First-principles data

C10H10N4 in P-1 by r2SCAN+rVV10 → electron density of states mass 4.8 m_e, effective density of conduction states at 300 K 2.6e+20 per cm³, distance to the next conduction band 0.21 eV, hole mass 16 m_e, hole density of states mass 11 m_e, effective density of valence states at 300 K 9.3e+20 per cm³
AgNb$_2$O$_6$ in P2$_1$/c by r²SCAN → electron density of states mass 8.2 m_e, effective density of conduction states at 300 K 5.9e+20 per cm³, distance to the next conduction band of its spin 0.00 eV, hole mass 5.7 m_e, hole density of states mass 10 m_e, effective density of valence states at 300 K 8.1e+20 per cm³
Rb$_3$HgMn$_2$Cl$_9$ in P$\bar{3}$m1 by r2SCAN+U+rVV10 → electron density of states mass 0.38 m_e, effective density of conduction states at 300 K 5.9e+18 per cm³, distance to the next conduction band of its spin 2.41 eV, hole mass 3.3 m_e, hole density of states mass 9.7 m_e, effective density of valence states at 300 K 7.5e+20 per cm³
In$_2$SnO$_5$ in Pnma by r²SCAN → electron density of states mass 0.20 m_e, effective density of conduction states at 300 K 2.2e+18 per cm³, distance to the next conduction band 1.28 eV, hole mass 5.2 m_e, hole density of states mass 7.3 m_e, effective density of valence states at 300 K 4.9e+20 per cm³
Fe$_2$ScF$_9$ in P$\bar{3}$m1 by r2SCAN+U → electron density of states mass 36 m_e, effective density of conduction states at 300 K 5.4e+21 per cm³, distance to the next conduction band of its spin 0.00 eV, hole mass 2.9 m_e, hole density of states mass 9.3 m_e, effective density of valence states at 300 K 7.2e+20 per cm³
C$_6$H$_{14}$N$_8$O$_{10}$S in C2/c by r2SCAN+rVV10 → electron density of states mass 12 m_e, effective density of conduction states at 300 K 1e+21 per cm³, distance to the next conduction band 0.00 eV, hole mass 4.6 m_e, hole density of states mass 6.7 m_e, effective density of valence states at 300 K 4.4e+20 per cm³
Sr$_2$BN$_2$Br in R$\bar{3}$m by r²SCAN → electron density of states mass 0.40 m_e, effective density of conduction states at 300 K 6.3e+18 per cm³, distance to the next conduction band 1.54 eV, hole mass 6.2 m_e, hole density of states mass 13 m_e, effective density of valence states at 300 K 1.1e+21 per cm³
CsNiRuBr6 in P312 by r2SCAN+U+rVV10 → electron density of states mass 8.7 m_e, effective density of conduction states at 300 K 6.4e+20 per cm³, distance to the next conduction band of its spin 1.15 eV, hole mass 11 m_e, hole density of states mass 8.9 m_e, effective density of valence states at 300 K 6.6e+20 per cm³
ZnGa$_2$Se$_3$S in P1 by r²SCAN → electron density of states mass 0.19 m_e, effective density of conduction states at 300 K 2.1e+18 per cm³, distance to the next conduction band 1.01 eV, hole mass 0.80 m_e, hole density of states mass 2.3 m_e, effective density of valence states at 300 K 8.5e+19 per cm³
AlSnO3 in P-31m by r²SCAN → electron density of states mass 0.38 m_e, effective density of conduction states at 300 K 5.8e+18 per cm³, distance to the next conduction band 2.91 eV, hole mass 0.64 m_e, hole density of states mass 0.95 m_e, effective density of valence states at 300 K 2.3e+19 per cm³
Cs$_3$La$_2$YTe$_6$ in C2/m by r2SCAN+rVV10 → electron density of states mass 1.3 m_e, effective density of conduction states at 300 K 3.8e+19 per cm³, distance to the next conduction band 0.24 eV, hole mass 0.75 m_e, hole density of states mass 1.4 m_e, effective density of valence states at 300 K 4e+19 per cm³
K3AsSe4 in Pnma by r2SCAN+rVV10 → electron density of states mass 0.75 m_e, effective density of conduction states at 300 K 1.6e+19 per cm³, distance to the next conduction band 0.14 eV, hole mass 2.8 m_e, hole density of states mass 3.8 m_e, effective density of valence states at 300 K 1.9e+20 per cm³
C13H8F2N4S in C2/c by r2SCAN+rVV10 → electron density of states mass 4.0 m_e, effective density of conduction states at 300 K 2e+20 per cm³, distance to the next conduction band 0.18 eV, hole mass 7.3 m_e, hole density of states mass 8.1 m_e, effective density of valence states at 300 K 5.8e+20 per cm³
Ba$_2$CuSn$_2$F$_{14}$ in C2/c by r²SCAN → electron density of states mass 10 m_e, effective density of conduction states at 300 K 8.4e+20 per cm³, distance to the next conduction band of its spin 0.00 eV, distance to the conduction bottom of the other spin 1.82 eV, hole density of states mass 16 m_e, effective density of valence states at 300 K 1.6e+21 per cm³
CsWSbO$_6$ in Ima2 by r²SCAN → electron density of states mass 1.9 m_e, effective density of conduction states at 300 K 6.5e+19 per cm³, distance to the next conduction band 0.51 eV, hole mass 3.7 m_e, hole density of states mass 6.1 m_e, effective density of valence states at 300 K 3.8e+20 per cm³
Rb$_2$NaCoF$_6$ in Immm by r2SCAN+U → electron density of states mass 16 m_e, effective density of conduction states at 300 K 1.6e+21 per cm³, distance to the next conduction band of its spin 0.15 eV, hole mass 26 m_e, hole density of states mass 18 m_e, effective density of valence states at 300 K 2e+21 per cm³
Ba2Sr3As4 in P21/c by r2SCAN+rVV10 → electron density of states mass 2.8 m_e, effective density of conduction states at 300 K 1.2e+20 per cm³, distance to the next conduction band 0.00 eV, hole mass 1.8 m_e, hole density of states mass 3.0 m_e, effective density of valence states at 300 K 1.3e+20 per cm³
SmSI-type HfNCl by r2SCAN+rVV10 → electron density of states mass 3.1 m_e, effective density of conduction states at 300 K 1.4e+20 per cm³, distance to the next conduction band 1.22 eV, hole mass 1.2 m_e, hole density of states mass 1.2 m_e, effective density of valence states at 300 K 3.2e+19 per cm³
ThPoO in P4/nmm by r2SCAN+rVV10 → electron density of states mass 0.87 m_e, effective density of conduction states at 300 K 2e+19 per cm³, distance to the next conduction band 0.49 eV, hole mass 0.36 m_e, hole density of states mass 1.0 m_e, effective density of valence states at 300 K 2.6e+19 per cm³
SrRhPuO$_6$ in P$\bar{3}$1c by r²SCAN → electron density of states mass 12 m_e, effective density of conduction states at 300 K 1.1e+21 per cm³, distance to the next conduction band of its spin 0.04 eV, hole mass 3.9 m_e, hole density of states mass 6.6 m_e, effective density of valence states at 300 K 4.3e+20 per cm³
Ag$_4$MgO$_6$ in R$\bar{3}$m by r²SCAN → electron density of states mass 4.3 m_e, effective density of conduction states at 300 K 2.2e+20 per cm³, distance to the next conduction band 0.59 eV, hole mass 2.5 m_e, hole density of states mass 5.1 m_e, effective density of valence states at 300 K 2.9e+20 per cm³
Sr2LaPaAs4 in P2/m by r2SCAN+rVV10 → electron density of states mass 0.62 m_e, effective density of conduction states at 300 K 1.2e+19 per cm³, distance to the next conduction band 0.04 eV, hole mass 0.49 m_e, hole density of states mass 0.60 m_e, effective density of valence states at 300 K 1.2e+19 per cm³
YbBr2 in Pnnm by r2SCAN+rVV10 → electron density of states mass 0.55 m_e, effective density of conduction states at 300 K 1e+19 per cm³, distance to the next conduction band 0.00 eV, hole mass 48 m_e, hole density of states mass 38 m_e, effective density of valence states at 300 K 5.8e+21 per cm³
K$_3$Nb(O$_2$)$_4$ in I$\bar{4}$2m by r²SCAN → electron density of states mass 3.0 m_e, effective density of conduction states at 300 K 1.3e+20 per cm³, distance to the next conduction band 0.72 eV, hole mass 5.3 m_e, hole density of states mass 7.5 m_e, effective density of valence states at 300 K 5.2e+20 per cm³
CsGdO2 in P63/mmc by r²SCAN → electron density of states mass 1.2 m_e, effective density of conduction states at 300 K 3.3e+19 per cm³, distance to the next conduction band of its spin 0.00 eV, hole mass 7.2 m_e, hole density of states mass 6.8 m_e, effective density of valence states at 300 K 4.4e+20 per cm³
Ba$_2$Zn$_3$F$_{10}$ in C2/m by r²SCAN → electron density of states mass 0.52 m_e, effective density of conduction states at 300 K 9.5e+18 per cm³, distance to the next conduction band 1.86 eV, hole mass 10 m_e, hole density of states mass 15 m_e, effective density of valence states at 300 K 1.5e+21 per cm³
K$_2$DyHoSe$_4$ in P2/m by r2SCAN+rVV10 → electron density of states mass 1.3 m_e, effective density of conduction states at 300 K 3.6e+19 per cm³, distance to the next conduction band 0.00 eV, hole mass 0.69 m_e, hole density of states mass 1.3 m_e, effective density of valence states at 300 K 3.8e+19 per cm³
Cs$_2$Ti(IO$_3$)$_6$ in R$\bar{3}$ by r²SCAN → electron density of states mass 9.5 m_e, effective density of conduction states at 300 K 7.3e+20 per cm³, distance to the next conduction band 0.00 eV, hole mass 4.8 m_e, hole density of states mass 4.6 m_e, effective density of valence states at 300 K 2.5e+20 per cm³
Ag6Zn3F14 in P3 by r²SCAN → electron density of states mass 7.5 m_e, effective density of conduction states at 300 K 5.1e+20 per cm³, distance to the next conduction band of its spin 1.82 eV, distance to the conduction bottom of the other spin 0.03 eV, hole mass 30 m_e, hole density of states mass 13 m_e
Ba$_2$CaUO$_6$ in P2$_1$/c by r²SCAN → electron density of states mass 46 m_e, effective density of conduction states at 300 K 8e+21 per cm³, distance to the next conduction band 0.00 eV, hole mass 3.0 m_e, hole density of states mass 8.2 m_e, effective density of valence states at 300 K 5.9e+20 per cm³
Cs$_2$InAlCl$_6$ in Fm$\bar{3}$m by r2SCAN+rVV10 → electron density of states mass 1.1 m_e, effective density of conduction states at 300 K 2.9e+19 per cm³, distance to the next conduction band 1.57 eV, hole mass 1.1 m_e, hole density of states mass 5.5 m_e, effective density of valence states at 300 K 3.2e+20 per cm³
MgMn$_4$Si$_8$O$_{22}$ in P$\bar{1}$ by r2SCAN+U → electron density of states mass 17 m_e, effective density of conduction states at 300 K 1.7e+21 per cm³, distance to the next conduction band of its spin 0.09 eV, hole density of states mass 15 m_e, effective density of valence states at 300 K 1.5e+21 per cm³, distance to the next valence band of its spin 0.23 eV